First-principles data

Calculations on La2Zr2O5Se2 in #139 with r2SCAN yield a one-dimensional r.m.s. amplitude of vibration of lanthanum atoms at 0 K of 0.034 Å, a one-dimensional r.m.s. amplitude of vibration of zirconium atoms at 0 K of 0.033 Å, a one-dimensional r.m.s. amplitude of vibration of oxygen atoms at 0 K of 0.060 Å and a one-dimensional r.m.s. amplitude of vibration of selenium atoms at 0 K of 0.040 Å.
Calculations on BaHg2O2Cl2 in #127 with r2SCAN yield a one-dimensional r.m.s. amplitude of vibration of barium atoms at 0 K of 0.042 Å, a one-dimensional r.m.s. amplitude of vibration of mercury atoms at 0 K of 0.038 Å, a one-dimensional r.m.s. amplitude of vibration of oxygen atoms at 0 K of 0.061 Å and a one-dimensional r.m.s. amplitude of vibration of chlorine atoms at 0 K of 0.065 Å.
Calculations on CaFe4Al8 in #139 with r2SCAN yield a one-dimensional r.m.s. amplitude of vibration of calcium atoms at 0 K of 0.047 Å, a one-dimensional r.m.s. amplitude of vibration of iron atoms at 0 K of 0.040 Å and a one-dimensional r.m.s. amplitude of vibration of aluminum atoms at 0 K of 0.051 Å.
With r2SCAN, we obtain for MgGeAs2 in #122 a one-dimensional r.m.s. amplitude of vibration of magnesium atoms at 0 K of 0.061 Å, a one-dimensional r.m.s. amplitude of vibration of germanium atoms at 0 K of 0.042 Å and a one-dimensional r.m.s. amplitude of vibration of arsenic atoms at 0 K of 0.044 Å.
Calculations on La2MnVO6 in #14 with r2SCAN+U yield a one-dimensional r.m.s. amplitude of vibration of lanthanum atoms at 0 K of 0.035 Å, a one-dimensional r.m.s. amplitude of vibration of manganese atoms at 0 K of 0.041 Å, a one-dimensional r.m.s. amplitude of vibration of vanadium atoms at 0 K of 0.038 Å and a one-dimensional r.m.s. amplitude of vibration of oxygen atoms at 0 K of 0.060 Å.
Calculations on NdNiAl in #189 with r2SCAN yield a one-dimensional r.m.s. amplitude of vibration of neodymium atoms at 0 K of 0.036 Å, a one-dimensional r.m.s. amplitude of vibration of nickel atoms at 0 K of 0.049 Å and a one-dimensional r.m.s. amplitude of vibration of aluminum atoms at 0 K of 0.054 Å.
Calculations on CaVP2O7 in #2 with r2SCAN+U yield a one-dimensional r.m.s. amplitude of vibration of calcium atoms at 0 K of 0.052 Å, a one-dimensional r.m.s. amplitude of vibration of vanadium atoms at 0 K of 0.041 Å, a one-dimensional r.m.s. amplitude of vibration of phosphorus atoms at 0 K of 0.040 Å and a one-dimensional r.m.s. amplitude of vibration of oxygen atoms at 0 K of 0.057 Å.
With r2SCAN, we obtain for CdSnF6 in #148 a one-dimensional r.m.s. amplitude of vibration of cadmium atoms at 0 K of 0.042 Å, a one-dimensional r.m.s. amplitude of vibration of tin atoms at 0 K of 0.038 Å and a one-dimensional r.m.s. amplitude of vibration of fluorine atoms at 0 K of 0.070 Å.